DFT results

At the r2SCAN level, a (111)-oriented Heusler SnFeRu2 surface (terminated by a half-occupied layer of Ru over Fe and, on the other side, terminated by a half-occupied layer of Ru over Sn) shows a mean E_surf of 2.34 J m-2 and a half the trace of the mean surface stress tensor (tensile positive) of 2.0 N/m.
At the r2SCAN+U level, a (100)-oriented WTiO4 surface in No. 10 (terminated by 2 O over O and TiW2 and, on the other side, terminated by O over 2 O and Ti2W) shows a mean E_surf of 1.35 J m-2 and a half the trace of the mean surface stress tensor (tensile positive) of 1.4 N/m.
At the r2SCAN level, the (010) surface of V5W3 in Cmmm (ending in V2W2 over V3W and, on the other side, ending in V3W over V2W2) shows a mean E_surf of 3.00 J m-2 and a half the trace of the mean surface stress tensor (tensile positive) of 3.1 N/m.
At the r2SCAN+rVV10 level, the (100) surface of Cd2Sn2SbAs3 in C2 (ending in half a plane of SbAs over CdSn) shows a mean E_surf of 0.66 J m-2 and a half the trace of the mean surface stress tensor (tensile positive) of 1.0 N/m.
According to r2SCAN, a (10-11)-oriented V2CAs MAX phase surface (terminated by V over C and, on the other side, terminated by As over V and C) has a mean E_surf of 1.79 J m-2 and a half the trace of the mean surface stress tensor (tensile positive) of 2.7 N/m.
At the r2SCAN level, the (110) surface of Ti5Te in Cmmm (ending in Te over Ti and, on the other side, ending in Ti over Ti and Ti) shows a mean E_surf of 1.44 J m-2 and a half the trace of the mean surface stress tensor (tensile positive) of 1.4 N/m.
At the r2SCAN level, a (001)-oriented Ir2Nb5Ti surface in No. 115 (terminated by Ti over Nb2Ir and, on the other side, terminated by Nb2Ir over Nb) shows a mean E_surf of 2.67 J m-2 and a half the trace of the mean surface stress tensor (tensile positive) of 3.0 N/m.
At the r2SCAN level, a (103)-oriented RhFeSr3O7 surface in No. 107 (terminated by O over O and, on the other side, terminated by FeO over Sr) shows a mean E_surf of 1.33 J m-2 and a half the trace of the mean surface stress tensor (tensile positive) of -0.1 N/m.
At the r2SCAN+rVV10 level, the (101) surface of Hg4CdTeSe4 in I-4m2 (ending in Hg over Se and Hg and, on the other side, ending in Te over Hg) shows a mean E_surf of 0.37 J m-2 and a half the trace of the mean surface stress tensor (tensile positive) of 0.3 N/m.
According to r2SCAN, the (021) surface of CrFe3Al2 in Cmmm (ending in Fe over Al and, on the other side, ending in Al over Fe) has a mean E_surf of 2.40 J m-2 and a half the trace of the mean surface stress tensor (tensile positive) of 0.9 N/m.
According to r2SCAN+U, the (011) surface of V2O3 in Iba2 (ending in O over VO, O and 2 V and, on the other side, ending in VO2 over V2O2) has a mean E_surf of 1.43 J m-2, an occupied surface-state energy relative to the VBM of 0.27 eV and a half the trace of the mean surface stress tensor (tensile positive) of 1.0 N/m.
At the r2SCAN level, the (11-1) surface of K4(H6TeO6)(P4O12)·2H2O in C2/c (ending in H (out of HOP) over O (out of KH2O), O (out of TeO2), KH2 (out of KH2O), 2 O (out of HO3), OP (out of HOP), half a plane of H, H, K (out of KHO) and O and, on the other side, ending in HO (out of KHO) over half a plane of H, O, H (out of HOP), HO (out of HO3), O (out of KH2O), TeO (out of TeO2), KH2 (out of KH2O), HO3, OP (out of HOP) and O) shows a mean E_surf of 0.26 J m-2, an occupied surface-state energy relative to the VBM of 0.74 eV and a half the trace of the mean surface stress tensor (tensile positive) of 0.1 N/m.
At the r2SCAN level, a (001)-oriented In3Sr7O2 surface in No. 65 (terminated by Sr5O2 over Sr2In3 and, on the other side, terminated by Sr2In3 over Sr5O2) shows a mean E_surf of 0.68 J m-2 and a half the trace of the mean surface stress tensor (tensile positive) of 0.4 N/m.
According to r2SCAN, a (10-10)-oriented Ir2Ru surface in No. 164 (terminated by Ru over Ir and, on the other side, terminated by Ir over Ir) has a mean E_surf of 3.13 J m-2 and a half the trace of the mean surface stress tensor (tensile positive) of 3.2 N/m.
At the r2SCAN level, the (101) surface of ScZn12 in I4/mmm (ending in Zn over 4 Zn and, on the other side, ending in Zn over ScZn4) shows a mean E_surf of 1.06 J m-2 and a half the trace of the mean surface stress tensor (tensile positive) of 0.9 N/m.
According to r2SCAN, a (20-1)-oriented In2Zn4Ca3 surface in No. 12 (terminated by a half-occupied layer of Ca over Zn) has a mean E_surf of 0.92 J m-2 and a half the trace of the mean surface stress tensor (tensile positive) of 0.5 N/m.